Computed values

LDA predicts that monoclinic V2ZnSe4 (space group #12) ((001) plane strained biaxially by +1.5%, remaining dimensions unchanged) has a DOS within ~0.2 eV of E_F of 0.546 states/eV per atom.
SCAN predicts that V6C3P (space group R3) has a DOS within ~0.2 eV of E_F of 0.666 states/eV per atom.
HSE06 gives rhombohedral ScYAs2 (space group #166) a DOS within ~0.2 eV of E_F of 0.071 states/eV per atom.
HSE06 predicts that tetragonal GaAu4Ca2Ge3 (space group #115) (P = 2 GPa) (remark: doubtful: the average over energy may be far from the value at the Fermi level itself, and can even change the other way) has a DOS within ~0.2 eV of E_F of 0.306 states/eV per atom.
PBEsol predicts that orthorhombic CuNiRhZr (space group #47) has a DOS within ~0.2 eV of E_F of 0.313 states/eV per atom, an avg. Fermi velocity v_F of 2.909 10⁵ m/s, a Voigt–Reuss–Hill shear modulus of 84.00 GPa, a Young's modulus (Voigt–Reuss–Hill average) of 219.9 GPa, a Voigt-Reuss-Hill Poisson ratio ν_VRH of 0.309 and a longitudinal sound speed in the polycrystalline material of 5.643 km/s.
r2SCAN gives trigonal In2AuNi2 (space group #156) a DOS within ~0.2 eV of E_F of 0.490 states/eV per atom.
HSE06 gives orthorhombic WTi5 (space group #38) a DOS within ~0.2 eV of E_F of 0.760 states/eV per atom.
LDA (VWN)+SOC predicts that hexagonal TaYB4 (space group #191) has a DOS within ~0.2 eV of E_F of 0.149 states/eV per atom.
MS1 gives tetragonal Al2Fe5Cr (space group #139) (uniaxial strain ε = +1.2% along [001]) a DOS within ~0.2 eV of E_F of 0.448 states/eV per atom, a degree of spin polarisation around E_F of 76.13 % and a maximum site-projected spin moment of 2.621 μ_B.
HSE03 predicts that tetragonal CuPdMnGe2 (space group #119) has a DOS within ~0.2 eV of E_F of 0.305 states/eV per atom, a degree of spin polarisation around E_F of 8.07 % and a maximum site-projected spin moment of 4.503 μ_B.
OFR2 predicts that the (101) surface of NbPt3Al2 (space group P4/mmm) (13.7 Å film) has a DOS within ~0.2 eV of E_F of 0.544 states/eV per atom.
r²SCAN-L gives monoclinic Co6Rh (space group #12) a DOS within ~0.2 eV of E_F of 1.044 states/eV per atom, a degree of spin polarisation around E_F of -69.77 % and a maximum site-projected spin moment of 1.757 μ_B.
MS1 gives a slab cut parallel to the (0001) plane of AuCo2Sc4 (approximately 14 Å thick, indexed in the unit cell of the ordered structure) a DOS within ~0.2 eV of E_F of 0.588 states/eV per atom.
TASK gives a (100) film of IrCu (about 11 Å thick ({111} on the underlying cubic axes), with Al for the outermost Cu) a DOS within ~0.2 eV of E_F of 0.786 states/eV per atom.
r2SCAN predicts that rhombohedral Nb3Ti4 (space group #166) has a DOS within ~0.2 eV of E_F of 1.372 states/eV per atom.
PBEsol gives La2OsRhSi4 (space group Amm2) (-2% uniaxial strain along [100]) a DOS within ~0.2 eV of E_F of 0.444 states/eV per atom, an elastic strain energy of 4.261 meV per atom and a uniaxial stress (+ tensile, − compressive) of -3.468 GPa.